DFT results

Q: What does vdW-DF-cx give for Cu$_{2}$CrS$_{4}$ [I$\bar{4}$2m, No. 121]?
A: The unit cell volume is 263.3 Å³ and the number of formula units Z is 2.

Task: estimate the HSE06 hybrid DFT result for In$_{2}$Al$_{3}$P$_{5}$ [I$\bar{4}$m2, No. 119].
Answer: conventional cell volume 449.1 Å³ and number of formula units Z 2

Task: estimate the PET-MAD-S 1.6 (machine-learned potential) result for Ti2NbZn3 [P4/mmm].
Answer: cell volume V (Z = 1) 92.36 Å³

Q: What does r2SCAN meta-GGA give for Mg$_{3}$Be$_{4}$ON$_{4}$ [R$\bar{3}$m, No. 166]?
A: The unit cell volume (hexagonal axes, Z = 3) is 283.0 Å³ and the volume per atom is 7.860 Å³.

Task: estimate the DFT (PBEsol) result for Pd3Se2 [R32].
Answer: volume of the unit cell (hexagonal axes, 15 atoms) 275.0 Å³

Q: What does r2SCAN+rVV10 give for La$_{3}$ScAs$_{4}$ [R3m, No. 160]?
A: The unit cell volume (hexagonal axes) is 2594 Å³ and the number of formula units Z is 12.

Task: estimate the r2SCAN+rVV10 result for PbLa3Sb4Se4S8 [P1].
Answer: unit cell volume 498.0 Å³ and number of atoms in the cell 20

Q: What does r2SCAN+rVV10 give for BiInS$_{3}$ [P2$_{1}$/m, No. 11]?
A: The unit cell volume (Z = 2) is 248.4 Å³ and the volume per atom is 24.84 Å³.